Simulation summary

- Au1 Ge2 S2 (space group C2/m): r²SCAN+rVV10 (remark: elastically unstable) elastic stiffness constant C46 2.9 GPa
- Ag5 La2 Zn12 (space group R-3m): r2SCAN meta-GGA hyperbolic bandwidth 0.00 eV, average interband contribution to Im(ε) in the 800–2500 nm range 61
- (100)-oriented zincblende MnTe surface: r2SCAN meta-GGA (remark: may be polar) surface formation energy 1.40 J/m^2
- B20 PtAl (space group P213): AM05 density of states N(E) averaged over approximately E_F ± 0.2 eV 0.218 states/eV per atom
- GaTe monolayer/W(100): r²SCAN+rVV10 with HSE06 band edges (remark: the sheet didn't stay whole; this method failed a lab check: a barrier's change between two contacts, against spectra) E_c − E_F at the interface 1.263 eV, E_F − E_v at the interface 0.86 eV
- Ag1 B2 F8 Ni1 (space group P-3m1): r2SCAN meta-GGA ΔH_f -2.36 eV per atom
- Cl5 Fr2 O1 Ta1 (space group I4mm): r²SCAN + SOC VB spin splitting 0.00 meV, conduction-band spin splitting 0.00 meV
- C2 Ir1 N7 Sr6 (space group P21212): r²SCAN shifted to the HSE06 gap computed absorption onset energy minus bandgap 0.00 eV, lowest photon energy with direct absorption coefficient α_dir ≥ 10 μm⁻¹ 1.77 eV, absorption coefficient at 589 nm from direct transitions 4.8 per μm, maximum theoretical PV efficiency for a 0.5-micrometer-thick absorber (direct absorption only) 28.1 %
- Bi6 O12 Te1 (space group R-3), C_{O} defect, on the 18f position with (x, y, z) = (0.04, 0.17, 0.88): r²SCAN+rVV10 with HSE06 band edges (remark: further charges may be stable) unpaired-electron count n_unp at a net charge of +2 0.00, unpaired-electron count n_unp at a net charge of +1 1, unpaired-electron count n_unp at a net charge of -2 0.00
- Ni2Rh3Pt (space group C2/m): r2SCAN meta-GGA mean Bader effective charge Q_B of Ni 0.28 e, mean Bader effective charge Q_B of Rh -0.02 e, mean Bader effective charge Q_B of Pt -0.50 e
- Au4 Cu2 Sr1 (space group I4/mmm): r2SCAN meta-GGA ρλ along the worst axis 14.3 ×10⁻¹⁶ Ω m²
- BiSe2 (space group C2/m): HSE06 + SOC electrical conductivity per relaxation time σ/τ of the undoped material in its most conductive direction at 600 K 0.00057 ×10¹⁸ per Ω m s, electrical conductivity per relaxation time σ/τ of the undoped material in its most conductive direction at 900 K 0.032 ×10¹⁸ per Ω m s, relaxation-time-normalized conductivity at 600 K (undoped, second-highest principal value) 0.00028 ×10¹⁸ per Ω m s, relaxation-time-normalized conductivity at 900 K (undoped, second-highest principal value) 0.015 ×10¹⁸ per Ω m s, undoped conductivity-to-relaxation-time ratio in the third most conductive principal direction at 600 K 0.00022 ×10¹⁸ per Ω m s, undoped conductivity-to-relaxation-time ratio in the third most conductive principal direction at 900 K 0.012 ×10¹⁸ per Ω m s
- Br1 O8 Pa1 S2 (space group P-3m1): r²SCAN shifted to the HSE06 gap + SOC refractive index extrapolated to infinite wavelength 1.99, clamped-ion dielectric permittivity ε(∞) 3.95, refractive index at a wavelength of 589 nm 2.19, Δn (long-wavelength limit) 0.270, double refraction for 589 nm light 0.512, lowest photon energy with direct absorption coefficient α_dir ≥ 1 μm⁻¹ 2.36 eV
- C9H7AgBF4N7 (space group P21/m): r²SCAN+rVV10 V_zz(Ag) -14.7 ×10²¹ V/m², η_Q(Ag) 0.95, V_zz(B) -0.109 ×10²¹ V/m², η_Q(B) 0.08, B quadrupolar coupling constant C_Q (absolute value) 0.107 MHz, highest B NQR frequency 0.054 MHz
- P1 Se1 Zr1 (space group Immm): DFT (PBEsol) lowest zone-centre optic mode frequency (negative when imaginary) 114.7 cm^-1
- Al3 Au1 Ni1 Rh1 Zr3 (space group P-6): r2SCAN meta-GGA Ni quadrupolar coupling constant C_Q (absolute value) 9.36 MHz, highest Ni NQR frequency 4.68 MHz, V_zz(Rh) 17.4 ×10²¹ V/m², η_Q(Rh) 0.00, V_zz(Al) -0.83 ×10²¹ V/m², η_Q(Al) 0.50
- Mg1 Sc2 Zr4 (space group Cmmm): r2SCAN meta-GGA spectral reflectance R(λ) at 450 nm 55 %, spectral reflectance R(λ) at 550 nm 55 %, spectral reflectance R(λ) at 633 nm 56 %, spectral reflectance R(λ) at 650 nm 56 %
- 2H-MoSe2 (space group P63/mmc), O_{Se} defect, in the growth environment that most promotes this defect: r²SCAN+rVV10 with HSE06 band edges (remark: The perfect crystal gains by a distortion that a defect or a carrier set off in another calculation, so it is probably unstable at 0 K, and these numbers are for the undistorted form) E_form at the VBM (q = 0) 0.65 eV
- Gd1 H6 Rh1 (space group R-3m): HSE06 hybrid DFT lowest zone-centre optic mode frequency (negative when imaginary) 69.71 cm^-1
- HfO2(010) [Pbca] with a ferroelectric orthorhombic ZrO2(100) overlayer: r²SCAN+rVV10 work of separation 3.64 J/m^2, shortest film–substrate distance 2.01 angstrom, interface dipole potential step ΔV 0.237 eV
- Ce1 Ge1 Ni1 (space group P63/mmc): r2SCAN meta-GGA V_zz(Ni) 6.59 ×10²¹ V/m², η_Q(Ni) 0.01, Ni quadrupolar coupling constant C_Q (absolute value) 25.8 MHz, highest Ni NQR frequency 12.9 MHz, V_zz(Ge) 2.12 ×10²¹ V/m², η_Q(Ge) 0.08
- B5 Ir2 Rh1 W2 (space group Imm2): r2SCAN meta-GGA bulk modulus K 311 GPa
- Nb1 O4 V1 (space group P21/c): r²SCAN+U hole effective mass at 12° from the c axis 4.7 m_0, hole effective mass along the b axis 6.2 m_0, valence-band hole effective mass at an angle of 12° to the reciprocal axis a* 13 m_0
- Gd2B5 (space group P21/c): r2SCAN meta-GGA CIELAB lightness L* 72, colour parameter a* -1, CIELAB b* (+ yellow, − blue) 6, C*_ab 6